Task: estimate the PBEsol result for InKS₂ (P3m1).
Answer: unit cell volume (4 atoms) 103.1 Å³

Q: What does PBEsol give for AsAuCa (Cmc2₁)?
A: The unit cell volume is 259.7 Å³ and the number of formula units Z is 4.

Task: estimate the PBEsol result for GeO2 (C2/c).
Answer: unit cell volume (Z = 16) 640.1 Å³

Task: estimate the r2SCAN+rVV10 result for CeCl₈Pb₂ (C2/m).
Answer: unit cell volume 648.1 Å³ and number of formula units Z 2

Q: What does PBEsol give for N₃TaW₂ (R32)?
A: The unit cell volume (hexagonal axes, 18 atoms) is 184.3 Å³.

Task: estimate the vdW-DF3-opt1 result for CaLaGaGe (Amm2).
Answer: unit cell volume (Z = 2) 204.0 Å³ and volume per atom 25.51 Å³

Q: What does MACE-MPA-0 (machine-learned potential) give for O₅Sc₂Sn (Cmc2₁)?
A: The unit cell volume (32 atoms) is 392.0 Å³.

Task: estimate the HSE06 result for Pd2SeS3 (P21) (remark: doubtful: it relaxed to a cell whose proportions differ from the given one's by over 8%).
Answer: unit cell volume (12 atoms) 275.4 Å³